{"compound": "V2MoFe", "space_group": "Fm-3m", "system": "with the lattice vectors of V2CrFe", "method": "revTPSS", "remark": "doubtful", "Fermi velocity averaged over the Fermi surface [10⁵ m/s]": 2.911}
{"compound": "BiCuS2(001) (Pnma)/BaMg2Bi2(10-11) (P-3m1) stack", "method": "r2SCAN+rVV10", "separation work [J/m2]": 0.56, "closest atomic contact across the interface [Å]": 2.55}